compound & symmetry & method & result \\
\hline
orthorhombic LaScO3 & Pnma & DFT-HSE06 & cell volume (20 atoms) 264.4 Å³ \\
AgPbBi & C2/m & DFT-HSE06 & cell volume (Z = 4) 346.0 Å³ \\
CsScS$_{2}$ & C2/c & DFT-r2SCAN & cell volume (16 atoms) 578.6 Å³; volume per atom 36.16 Å³ \\
CaMgRh$_{2}$C$_{2}$ & Fmmm & DFT-r2SCAN & cell volume 713.4 Å³; number of formula units Z 8; volume per atom 14.86 Å³ \\